We ran DFT (r2SCAN) on rock-salt RbI (space group Fm-3m) and found that its conventional cell volume (8 atoms) is 405.8 Å³.
When K2PdCd2Cl8 (space group C2/m, #12) is calculated with hybrid DFT (HSE06), the unit-cell volume is 698.6 Å³ and the number of formula units Z is 2.
We ran DFT (r2SCAN) on Ti2PdPtZn2In2 (space group P-4m2, #115) and found that its cell volume V (Z = 1) is 131.5 Å³.
We ran DFT (r2SCAN) on tetragonal perovskite PTO and found that its cell volume (Z = 1) is 66.22 Å³ and its volume per atom is 13.24 Å³.
We ran r²SCAN+D3(BJ)-ATM+SOC on In2Ga3Sb3As2 (space group R3m) and found that its volume of the unit cell (hexagonal axes, 30 atoms) is 852.6 Å³.
We ran DFT (PBE) on V2HfTa2C5 (space group Imm2, #44) and found that its unit cell volume (20 atoms) is 213.8 Å³ and its volume per atom is 10.69 Å³.
When ZnAlSiN3 (space group P21, #4) is calculated with hybrid DFT (HSE06), the unit cell volume (Z = 2) is 124.2 Å³.
We ran DFT (PBEsol) on NaBe4As3 (space group R-3m, #166) and found that its volume of the conventional unit cell (hexagonal axes) is 379.3 Å³ and its number of formula units Z is 3.
We ran DFT (PBE) on LaCuAs (space group P63/mmc) and found that its cell volume is 130.1 Å³ and its number of atoms in the cell is 6.
We ran DFT (r2SCAN) on Cd2FeHgTe4 (space group Pmm2) and found that its conventional cell volume (Z = 1) is 267.4 Å³.
When MgLaCuP2 (space group P3m1, #156) is calculated with DFT (PBEsol), the volume of the conventional unit cell (5 atoms) is 100.2 Å³.
We ran DFT (PBEsol) on BiSbTe3 (space group R3m) (remark: doubtful: it relaxed to a cell whose proportions differ from the given one's by over 8%) and found that its unit cell volume (hexagonal axes) is 469.0 Å³, its number of atoms in the cell is 15 and its volume per atom is 31.27 Å³.
When Zn3Se2Te (space group Imm2, #44) is calculated with DFT (PBE), the unit cell volume is 304.4 Å³, the number of atoms in the cell is 12 and the volume per atom is 25.37 Å³.
When CdZn2SeTe2 (space group P2, #3) is calculated with Stillinger-Weber (force field) (remark: doubtful: it relaxed to a cell whose proportions differ from the given one's by over 8%), the volume of the conventional unit cell is 158.9 Å³ and the number of atoms in the cell is 6.
We ran r²SCAN+rVV10 on VMnFeMg (space group P-43m, #215) (remark: doubtful) and found that its unit cell volume is 236.4 Å³ and its number of formula units Z is 4.
We ran WC on Zr2VNb2N5 (space group R3m) and found that its volume of the unit cell (hexagonal axes) is 321.6 Å³, its number of atoms in the cell is 30 and its volume per atom is 10.72 Å³.
We ran DFT (r2SCAN) on NH4Sn2I5 (space group P31m, #157) and found that its unit cell volume (Z = 1) is 403.3 Å³.
We ran hybrid DFT (HSE06) on MoRh2Co (space group Pmm2) (remark: doubtful) and found that its unit cell volume is 107.9 Å³ and its number of formula units Z is 2.
When V2Nb2O7 (space group C2/m, #12) is calculated with PET-OMat-S (machine-learned potential), the cell volume V is 322.5 Å³ and the number of formula units Z is 2.
We ran DFT (r2SCAN) on LiSbSe2 (space group I41/amd, #141) and found that its unit-cell volume (Z = 4) is 369.3 Å³ and its volume per atom is 23.08 Å³.
When BaCu3Si (space group R3m) is calculated with DFT (PBEsol), the cell volume V (hexagonal axes, Z = 3) is 283.2 Å³ and the volume per atom is 18.88 Å³.
When LuHfSbO6 (space group P312, #149) is calculated with DFT (PBEsol), the unit cell volume is 115.3 Å³, the number of atoms in the cell is 9 and the volume per atom is 12.81 Å³.
When LaB6 (space group Pm-3m) is calculated with DFT-LDA, the unit cell volume is 69.04 Å³ and the number of formula units Z is 1.
When MoCuNi2 (space group I4/mmm) is calculated with rev-vdW-DF2, the unit cell volume (Z = 2) is 96.14 Å³.